Computed values

KGaSb4 in No. 62, temperature: 300, mass of: K, mass: 2.0 | Boltzmann equation in r2SCAN, with K's mass set to 2 | wave-like tunneling fraction of the lattice thermal conductivity at 300 K from the Boltzmann transport equation in r2SCAN with the mass of one element altered 1.80 % | r2SCAN BTE 4ph share of heat-carrying phonon scattering at T = 300 K with mass substitution on one element 13.2 % | κ-weighted median phonon MFP at 300 K with mass substitution on one element (Boltzmann transport, r2SCAN meta-GGA) 34.7 nm | lattice thermal conductivity along the a axis at 300 K from the Boltzmann transport equation in r2SCAN with the atomic mass of one element changed 1.25 W/m·K | κ_l,b (300 K, BTE, r2SCAN, mass substitution on one element) 6.06 W/m·K | lattice thermal conductivity along the c axis at 300 K (BTE, r2SCAN, one element's mass modified) 1.36 W/m·K
Mg3HgTe4 in No. 215, temperature: 300, mass of: Hg, mass: 112.4 | Boltzmann equation in r2SCAN+rVV10, with Hg's mass set to 112.4 | wave-like tunneling fraction of the lattice thermal conductivity at 300 K from the Boltzmann transport equation in r2SCAN with the mass of one element altered 3.19 % | r2SCAN BTE 4ph share of heat-carrying phonon scattering at T = 300 K with mass substitution on one element 27.7 % | κ-weighted median phonon MFP at 300 K with mass substitution on one element (Boltzmann transport, r2SCAN meta-GGA) 41.5 nm | lattice thermal conductivity along the a axis at 300 K from the Boltzmann transport equation in r2SCAN with the atomic mass of one element changed 3.15 W/m·K | κ_l,b (300 K, BTE, r2SCAN, mass substitution on one element) 3.15 W/m·K | lattice thermal conductivity along the c axis at 300 K (BTE, r2SCAN, one element's mass modified) 3.15 W/m·K